Calculated properties

When a (101) slab of Sc5Ru4Rh [P4/mmm] (slab thickness = 9.3 Å) is calculated with optB88-vdW (remark: doubtful: it includes the strain energy of another functional's geometry), the E_surf is 2.4 J/m².
We ran r²SCAN on LaMgPd [Pmma] and found that its Fermi-level density of states is 0.66 per eV per atom.